[RPBE] Ga3AlO6 in #8: volume of the unit cell = 220.8 Å³, number of formula units Z = 2, volume per atom = 11.04 Å³
[r2SCAN+rVV10] LuCo4Au in #216: volume of the unit cell (24 atoms) = 328.1 Å³